According to DFT (PBEsol), a selenium substitutional on tellurium (site 1 of 2) in SrCa₅Te₆ (space group C2/m) (1 in 18) has a ΔE_sub of -0.6 eV.
According to DFT (PBEsol), Ti substituting for Nb (next to 4 Nb and 12 V) in Nb3V8Mo (space group P3m1) (1 in 9) has a ΔE_sub of 0.2 eV.
According to GAM, Sn substituting for Sb (site 2 of 2) in SbS2 (space group C2/m) (1 in 12) (remark: doubtful: it includes the strain energy of another functional's geometry) has a ΔE_sub of 0.3 eV.
According to SevenNet-0+D3(BJ) (machine-learned potential), an arsenic substitutional on oxygen (site 1 of 2) in Sn₃O₄ (space group P2₁/c) (1 in 16) has a ΔE_sub of 4.3 eV.